DFT results

We ran r2SCAN on Au2PdTi2 [C2/m] and found that its field gradient Vzz (Pd) is -4.90 ×10²¹ V/m², its field gradient's asymmetry (Pd) is 0.39, its quadrupole coupling size (Pd) is 78.2 MHz and its highest NQR line (Pd) is 22.8 MHz.
We ran r2SCAN on Al2AuPd2 [P4/mbm] and found that its field gradient Vzz (Pd) is 2.23 ×10²¹ V/m², its field gradient's asymmetry (Pd) is 0.42, its quadrupole coupling size (Pd) is 35.6 MHz, its highest NQR line (Pd) is 10.4 MHz, its field gradient Vzz (Al) is 2.46 ×10²¹ V/m² and its field gradient's asymmetry (Al) is 0.83.
When Hf3Fe2Ga4 [C2/m] is calculated with r2SCAN, the field gradient Vzz (Fe) is 6.81 ×10²¹ V/m² and the field gradient's asymmetry (Fe) is 0.30.
When In3Rh2 [P-3m1] is calculated with r2SCAN, the field gradient Vzz (Rh) is -1.35 ×10²¹ V/m² and the field gradient's asymmetry (Rh) is 0.00.
We ran r²SCAN+U on V2Co2BaO8 [I41/acd] and found that its field gradient Vzz (Ba) is -1.46 ×10²¹ V/m², its field gradient's asymmetry (Ba) is 0.00, its quadrupole coupling size (Ba) is 8.33 MHz, its highest NQR line (Ba) is 4.17 MHz, its field gradient Vzz (Co) is 9.97 ×10²¹ V/m² and its field gradient's asymmetry (Co) is 0.16.
When Rh5RuZr6 [Cmmm] is calculated with r2SCAN, the field gradient Vzz (Ru) is -1.10 ×10²¹ V/m², the field gradient's asymmetry (Ru) is 0.07, the quadrupole coupling size (Ru) is 12.2 MHz and the highest NQR line (Ru) is 3.65 MHz.
When CuInZrTe2S [Cmcm] is calculated with r2SCAN, the field gradient Vzz (Te) is 11.9 ×10²¹ V/m², the field gradient's asymmetry (Te) is 0.25, the field gradient Vzz (S) is 3.12 ×10²¹ V/m², the field gradient's asymmetry (S) is 0.38, the quadrupole coupling size (S) is 5.24 MHz and the highest NQR line (S) is 2.68 MHz.
We ran r2SCAN on RhLaGeSi [P21/m] and found that its field gradient Vzz (La) is 3.53 ×10²¹ V/m², its field gradient's asymmetry (La) is 0.41, its quadrupole coupling size (La) is 17.6 MHz, its highest NQR line (La) is 3.70 MHz, its field gradient Vzz (Rh) is -4.46 ×10²¹ V/m² and its field gradient's asymmetry (Rh) is 0.88.
When FeMgBa2O6 [Fm-3m] is calculated with r²SCAN+U, the field gradient Vzz (Ba) is 0.00 ×10²¹ V/m², the field gradient Vzz (Mg) is 0.00 ×10²¹ V/m², the field gradient Vzz (Fe) is 0.00 ×10²¹ V/m², the field gradient Vzz (O) is 8.68 ×10²¹ V/m², the field gradient's asymmetry (O) is 0.00 and the quadrupole coupling size (O) is 5.37 MHz.
When ordered Pd7Sb0.5As0.5 [Amm2] is calculated with r2SCAN, the field gradient Vzz (Sb) is -1.44 ×10²¹ V/m², the field gradient's asymmetry (Sb) is 0.25, the quadrupole coupling size (Sb) is 18.9 MHz, the highest NQR line (Sb) is 5.61 MHz, the field gradient Vzz (As) is 1.72 ×10²¹ V/m² and the field gradient's asymmetry (As) is 0.53.
When NpTlRbBr6 [P-31c] is calculated with r²SCAN+U, the field gradient Vzz (Rb) is 1.87 ×10²¹ V/m², the field gradient's asymmetry (Rb) is 0.00, the quadrupole coupling size (Rb) is 6.02 MHz, the highest NQR line (Rb) is 3.01 MHz, the field gradient Vzz (Tl) is 4.93 ×10²¹ V/m² and the field gradient's asymmetry (Tl) is 0.00.
We ran r²SCAN+rVV10 on C6H6KLiO7 [P-1] and found that its field gradient Vzz (K) is -1.67 ×10²¹ V/m², its field gradient's asymmetry (K) is 0.58, its quadrupole coupling size (K) is 2.43 MHz, its highest NQR line (K) is 1.28 MHz, its field gradient Vzz (Li) is 0.108 ×10²¹ V/m² and its field gradient's asymmetry (Li) is 0.17.
When AlGaRh [I4mm] is calculated with r2SCAN, the field gradient Vzz (Al) is -1.02 ×10²¹ V/m², the field gradient's asymmetry (Al) is 0.00, the quadrupole coupling size (Al) is 3.61 MHz and the highest NQR line (Al) is 1.08 MHz.
When Au2Zn8Sn [C2/m] is calculated with r2SCAN, the field gradient Vzz (Sn) is 14.8 ×10²¹ V/m² and the field gradient's asymmetry (Sn) is 0.08.
When Bi3Se4Br [C2/m] is calculated with r²SCAN+rVV10, the field gradient Vzz (Br) is -8.45 ×10²¹ V/m², the field gradient's asymmetry (Br) is 0.48, the quadrupole coupling size (Br) is 63.1 MHz and the highest NQR line (Br) is 32.8 MHz.
When BiCa2Ba2SbN [I4mm] is calculated with r²SCAN+rVV10, the field gradient Vzz (Ca) is -6.42 ×10²¹ V/m², the field gradient's asymmetry (Ca) is 0.08, the quadrupole coupling size (Ca) is 6.33 MHz, the highest NQR line (Ca) is 1.36 MHz, the field gradient Vzz (Bi) is 5.98 ×10²¹ V/m² and the field gradient's asymmetry (Bi) is 0.00.